{"compound": "MnIrO₄", "space_group": "I4₁md, #109", "system": "start: HSE06", "method": "DFT (HSE06)", "band gap of the HSE06 run from which G0W0 starts [eV]": 1.28}
{"compound": "CdBr", "space_group": "C2/m", "method": "r2SCAN + spin-orbit coupling", "valence spin splitting [meV]": 0.00, "valence spin splitting coefficient α [eV Å]": 0.00, "conduction spin splitting [meV]": 0.00, "conduction spin splitting coefficient α [eV Å]": 0.00}
{"compound": "CoPd2Pt5", "space_group": "I4/mmm", "method": "DFT (r2SCAN)", "states at the Fermi level per eV per atom of its element (Co 3d)": 0.54, "states at the Fermi level per eV per atom of its element (Pd 4d)": 1.07, "states at the Fermi level per eV per atom of its element (Pt 5d)": 1.05}
{"compound": "Zr₄C₃N", "space_group": "R3̄m, #166", "method": "DFT (r2SCAN)", "interband ε2 (0.5 eV)": 26, "interband ε2 (0.75 eV)": 20, "interband ε2 (1 eV)": 11, "interband ε2 (1.25 eV)": 10, "interband ε2 (1.5 eV)": 7.6, "interband ε2 (2 eV)": 6.8}
{"compound": "chalcopyrite copper gallium diselenide", "system": "Ga interstitial (Gaᵢ), under the most favorable growth conditions for the defect", "method": "r2SCAN with HSE06 band edges", "formation energy with Fermi level in mid gap [eV]": 2.65}
{"compound": "Fe₃Al₂Si", "space_group": "P3̄m1, #164", "method": "WC", "net magnetic moment [μB per atom]": 0.00}
{"compound": "ZrRu₄Si₃", "space_group": "P4/mmm, #123", "method": "DFT (PBEsol)", "lowest optical phonon at the zone centre (negative if imaginary) [cm⁻¹]": 106.7, "resistivity from phonons at 300 K (in the basal plane) [μΩ cm]": 21.33, "resistivity from phonons at 300 K (along c) [μΩ cm]": 110.7, "electron-phonon coupling constant λ": 0.253, "electrons' mean free path at 300 K [nm]": 17.87}
{"compound": "TiS on diamond(111)", "method": "DFT (r2SCAN)", "interface energy [J/m²]": 3.17}
{"compound": "Y₆MnSn₂S₁₄", "space_group": "P3, #143", "method": "DFT (r2SCAN)", "electron mass (in the ab plane) [m_e]": 6.2, "electron mass (along c) [m_e]": 0.66}
{"compound": "BaPdIrO₆", "space_group": "P312, #149", "method": "DFT (r2SCAN)", "nearest neighbours (Ir–O) [Å]": 1.93, "nearest neighbours (Pd–O) [Å]": 2.00, "nearest neighbours (Ba–O) [Å]": 2.66}
{"compound": "cubic double perovskite strontium aluminum niobate", "system": "F dopant on an O site (F_O)", "method": "r2SCAN with HSE06 band edges", "remark": "further charges may be stable", "zero phonon line (hole capture at charge 0) [eV]": 3.70, "relaxation energy (hole capture at charge 0) [eV]": 0.96, "mean phonon energy (hole capture at charge 0) [meV]": 83, "lower bound on the Huang Rhys factor (hole capture at charge 0)": 11.6, "classical barrier to nonradiative capture (hole capture at charge 0) [eV]": 1.95, "emission peak if radiative (hole capture at charge 0) [eV]": 2.74}
{"compound": "chalcostibite copper antimony disulfide", "system": "Au dopant on a Sb site (Au_Sb), 1 out of 8", "method": "DFT (r2SCAN)", "lattice constant a [Å]": 6.107, "lattice constant b [Å]": 3.767, "lattice constant c [Å]": 14.71, "mean distance from the doped site to its 3 nearest neighbours [Å]": 2.366, "change in volume per atom [%]": 0.701}